Simulation summary

Task: estimate the r2SCAN + SOC result for conduction electrons in Ba2Ga2SiO7 (P21, no. 4).
Answer: Seebeck coefficient at 600 K (doping 1e+18 per cm³) -471 μV/K, Seebeck coefficient at 600 K (doping 1e+19 per cm³) -277 μV/K and Seebeck coefficient at 600 K (doping 1e+20 per cm³) -109 μV/K

Task: estimate the HSE06 + SOC result for holes in the valence band of cyclopentadienylzirconium tribromide (P-1, no. 2).
Answer: Seebeck coefficient at 600 K (doping 1e+18 per cm³) 682 μV/K, Seebeck coefficient at 600 K (doping 1e+19 per cm³) 484 μV/K, Seebeck coefficient at 600 K (doping 1e+20 per cm³) 288 μV/K and Seebeck coefficient at 600 K (doping 1e+21 per cm³) 100 μV/K

Task: estimate the r2SCAN + SOC result for conduction electrons in Y2BeO4 (Pnma, no. 62).
Answer: Seebeck coefficient at 600 K (doping 1e+18 per cm³) -508 μV/K, Seebeck coefficient at 600 K (doping 1e+19 per cm³) -312 μV/K and Seebeck coefficient at 600 K (doping 1e+20 per cm³) -136 μV/K

Q: What does r2SCAN + SOC give for conduction electrons in Cd2Ge2As3P (C2, no. 5) (remark: The undoped crystal's own electrons and holes change the coefficient by 10 μV/K or more up to 10¹⁸ per cm³ at 900 K, and the second set's often at heavier doping and lower temperature too. Those values hang on the gap, and on giving electrons and holes the same relaxation time. r2SCAN usually makes a gap too narrow. HSE06 gives these bands a gap of 0.83 eV)?
A: The Seebeck coefficient at 600 K (doping 1e+18 per cm³) is -208 μV/K and the Seebeck coefficient at 600 K (doping 1e+19 per cm³) is -81 μV/K.

Task: estimate the r2SCAN + SOC result for holes in gamma-Ca2SiO4 (Pnma).
Answer: Seebeck coefficient at 600 K (doping 1e+18 per cm³) 781 μV/K, Seebeck coefficient at 600 K (doping 1e+19 per cm³) 582 μV/K, Seebeck coefficient at 600 K (doping 1e+20 per cm³) 384 μV/K and Seebeck coefficient at 600 K (doping 1e+21 per cm³) 188 μV/K

Task: estimate the HSE06 + SOC result for conduction electrons in Ba3Te2Se (Immm, no. 71).
Answer: Seebeck coefficient at 600 K (doping 1e+18 per cm³) -578 μV/K, Seebeck coefficient at 600 K (doping 1e+19 per cm³) -381 μV/K, Seebeck coefficient at 600 K (doping 1e+20 per cm³) -192 μV/K and Seebeck coefficient at 600 K (doping 1e+21 per cm³) -59 μV/K

Task: estimate the r2SCAN + SOC result for conduction electrons in AgInTeSe (I212121, no. 24) (remark: The undoped crystal's own electrons and holes change the coefficient by 10 μV/K or more up to 10¹⁸ per cm³ at 900 K, and the second set's often at heavier doping and lower temperature too. Those values hang on the gap, and on giving electrons and holes the same relaxation time. r2SCAN usually makes a gap too narrow. HSE06 gives these bands a gap of 0.81 eV).
Answer: Seebeck coefficient at 600 K (doping 1e+18 per cm³) -242 μV/K and Seebeck coefficient at 600 K (doping 1e+19 per cm³) -105 μV/K

Task: estimate the HSE06 + SOC result for electrons in CdAlBiTe (R3m).
Answer: Seebeck coefficient at 600 K (doping 1e+18 per cm³) -115 μV/K and Seebeck coefficient at 600 K (doping 1e+19 per cm³) -69 μV/K

Task: estimate the HSE06 + SOC result for electrons in Bi2Cu2O2TeS (P4mm).
Answer: Seebeck coefficient at 600 K (doping 1e+18 per cm³) -3 μV/K, Seebeck coefficient at 600 K (doping 1e+19 per cm³) -184 μV/K and Seebeck coefficient at 600 K (doping 1e+20 per cm³) -126 μV/K

Q: What does HSE06 + SOC give for conduction electrons in LaAgSnTe3 (P21/m, no. 11)?
A: The Seebeck coefficient at 600 K (doping 1e+18 per cm³) is -611 μV/K, the Seebeck coefficient at 600 K (doping 1e+19 per cm³) is -415 μV/K, the Seebeck coefficient at 600 K (doping 1e+20 per cm³) is -229 μV/K and the Seebeck coefficient at 600 K (doping 1e+21 per cm³) is -72 μV/K.

Task: estimate the r2SCAN + SOC result for conduction electrons in enargite-type copper thiophosphate.
Answer: Seebeck coefficient at 600 K (doping 1e+18 per cm³) -708 μV/K, Seebeck coefficient at 600 K (doping 1e+19 per cm³) -510 μV/K, Seebeck coefficient at 600 K (doping 1e+20 per cm³) -313 μV/K and Seebeck coefficient at 600 K (doping 1e+21 per cm³) -129 μV/K

Task: estimate the r2SCAN + SOC result for holes in the valence band of CdAlSbTe (R3m, no. 160).
Answer: Seebeck coefficient at 600 K (doping 1e+18 per cm³) 510 μV/K, Seebeck coefficient at 600 K (doping 1e+19 per cm³) 320 μV/K, Seebeck coefficient at 600 K (doping 1e+20 per cm³) 166 μV/K and Seebeck coefficient at 600 K (doping 1e+21 per cm³) 59 μV/K